AM05 gives ZrRhAl<sub>5</sub> (P4/mmm) (-2.4% biaxial strain in the (100) plane) a theoretical band gap of 0.0 eV.